Simulation summary

formula, symmetry, system, functional, remark, result
monoclinic AlNiO2 (10-1) surface, C2/m, -, RPBE, -, adsorption energy of H by RPBE -0.07 eV; adsorption energy of OH by RPBE 0.09 eV; adsorption energy of H less that of OH by RPBE -0.16 eV
Rh3CuZn4, I4/mmm, -, r2SCAN, -, field gradient Vzz (Cu) -0.72 ×10²¹ V/m²; field gradient's asymmetry (Cu) 0.00; quadrupole coupling size (Cu) 3.84 MHz; highest NQR line (Cu) 1.92 MHz; field gradient Vzz (Zn) -1.41 ×10²¹ V/m²; field gradient's asymmetry (Zn) 0.55
Mg5Au3, P63/mcm, -, r2SCAN, -, plasma frequency 5.26 eV; rms Fermi velocity 7.79 ×10⁵ m/s; resistivity times mean free path 15.3 ×10⁻¹⁶ Ω m²; lowest plasma frequency 4.88 eV; highest plasma frequency 5.94 eV; resistivity times mean free path along best axis 12.4 ×10⁻¹⁶ Ω m²
monoclinic FrRuS2O8, C2/m, -, r2SCAN, -, energy above hull 0.0 meV/atom; density 4.56 g/cm³; formation energy with spin-orbit coupling -1.488 eV/atom
Co2NiGa3, P4/mmm, "(110) surface, 7.9 Å film", PBEsol, -, density of states within about 0.2 eV of the Fermi level 0.691 states/eV per atom; spin polarisation near the Fermi level -10.87 %; largest spin moment on one atom 0.595 μB
LaIr2, Fd-3m, -, r2SCAN, -, plasma frequency 2.51 eV; rms Fermi velocity 3.98 ×10⁵ m/s; resistivity times mean free path 31.7 ×10⁻¹⁶ Ω m²
MgS2O6·6H2O, P-1, -, r2SCAN+rVV10, -, distance to the next valence band 0.08 eV
"glassy Si–Mg–O–N (32.8 at.% Si, 5.8 at.% Mg, 41.1 at.% O and 20.2 at.% N)", -, -, a learned potential, -, density 2.637 g/cm³; number density 79.226 atoms/nm³; mean coordination of the cations 4.097
orthorhombic PtPd2MnO6, Cmmm, biaxially strained by +0.75% in the (001) plane, PBEsol, doubtful, lowest optical phonon at the zone centre (negative if imaginary) -81.95 cm⁻¹
orthorhombic SnBa3TeS4, Cmcm, -, r2SCAN+rVV10, -, highest phonon frequency 415 cm-1; highest longitudinal phonon frequency at gamma 412 cm-1; mean phonon frequency 139 cm-1; Debye temperature of the mean phonon frequency 267 K; widest phonon gap 161 cm-1; zero point energy 25.9 meV/atom
Co(0001)/ThO2(111) (fluorite structure), -, -, r2SCAN+rVV10, this method failed a lab check: a work of adhesion's change between two substrates, work of separation 1.25 J/m²; work of adhesion (at most twice the metal's surface energy) 1.25 J/m²; contact angle 121 degrees
cubic ZrGe, Fm-3m, -, r2SCAN, -, formation energy -0.86 eV/atom